First-principles data

crystal  symmetry  functional  states at the Fermi level [per eV per atom]
hexagonal Ti  P63/mmc, hexagonal  DFT (r2SCAN)  1.21